Simulation summary

## CsSiN2H (space group Immm)
r2SCAN+rVV10 results
net magnetic moment: 0.00 μB/formula unit

## spinel MnCr2S4 (space group Fd-3m)
hybrid DFT (HSE06) results
remark: not the ground state
magnetic moment per formula unit: 11.00 μB

## Co3GaGe2 (space group P6/mmm)
DFT (r2SCAN) results
magnetic moment: 0.00 μB per formula unit

## BaCr2F10 (space group Fmm2)
DFT (r2SCAN) results
remark: another spin order may be lower
net magnetic moment: 4.00 μB per formula unit

## LaLuAl4 (space group F-43m)
r2SCAN+rVV10 results
total spin moment per formula unit: 0.00 μB

## HfNb3Zn (space group I4mm)
DFT (r2SCAN) results
net magnetic moment: 0.00 μB/formula unit

## LuRhIn (space group Pnma)
DFT (r2SCAN) results
magnetic moment per formula unit: 0.00 μB

## LiHf2Co2CuSn2 (space group R3m)
DFT (r2SCAN) results
total magnetic moment: 0.00 μB per formula unit

## CsV(SO4)2 (space group P-3)
r2SCAN+U results
magnetic moment: 2.00 μB per formula unit

## AlB3O6 (space group I212121)
DFT-PBE results
total magnetic moment: 0.00 μB/formula unit

## KYbSiS4 (space group P21)
r2SCAN+rVV10 results
remark: in its own antiferromagnetic order
total magnetic moment: 0.00 μB/formula unit

## Co6Ir (space group I4/mmm)
DFT (r2SCAN) results
total magnetic moment: 12.47 μB per formula unit

## orthorhombic LuFeO3
B3LYP results
remark: in its own antiferromagnetic order
total spin moment: 0.00 μB/formula unit

## Ba2SrV6O18 (space group C222)
DFT (r2SCAN) results
magnetic moment per formula unit: 0.00 μB

## CoWF6 (space group R-3)
MS-B86bl results
total spin moment per formula unit: 1.00 μB

## Nb2Co2CuAg (space group Pmma)
WC results
remark: another spin order may be lower
net magnetic moment: 1.21 μB per formula unit

## BiNiPoO6 (space group P-31c)
r2SCAN+U results
magnetic moment per formula unit: 0.00 μB

## MnCuGa (space group Cmcm)
DFT (r2SCAN) results
total magnetic moment: 0.00 μB per formula unit

## Ti16C5N3 (space group Cm)
DFT (r2SCAN) results
total spin moment per formula unit: 0.00 μB

## BaAgPb (space group P-6m2)
DFT (r2SCAN) results
total magnetic moment: 0.00 μB per formula unit

## ReRu2Ir (space group Cmcm)
DFT (r2SCAN) results
total spin moment: 0.00 μB per formula unit

## Li3SrCuN2 (space group Imma)
DFT (r2SCAN) results
total magnetic moment per formula unit: 0.00 μB

## K8Ba4Y4Se11SI3Br (space group P21/m)
DFT (r2SCAN) results
net magnetic moment: 0.00 μB/formula unit

## IrNi3Co6Al2 (space group P3m1)
DFT (r2SCAN) results
remark: another spin order may be lower
net moment: 12.05 μB/formula unit

## Ti2Co2Ir2GaAl (space group P-4m2)
DFT (r2SCAN) results
net moment per formula unit: 0.00 μB

## MnFeCo3Ni3 (space group Cccm)
hybrid DFT (HSE06) results
remark: another spin order may be lower
total spin moment: 14.67 μB per formula unit

## Cs3Co2F9 (space group P63/mmc)
PBE+U results
remark: another spin order may be lower
total spin moment per formula unit: 8.01 μB

## Be2ZrN2 (space group P-3m1)
r2SCAN+rVV10 results
magnetic moment: 0.00 μB/formula unit

## LiAsSe2 (space group P21/c)
r2SCAN+rVV10 results
net moment: 0.00 μB/formula unit

## Li2MnTeO6 (space group Pnn2)
DFT-PBE results
magnetic moment: 0.00 μB/formula unit

## ScMn3Si (space group C2/m)
DFT (r2SCAN) results
total magnetic moment: 0.02 μB/formula unit

## ZrPd2Si2 (space group I4/mmm)
DFT (r2SCAN) results
net moment m per formula unit: 0.00 Bohr magnetons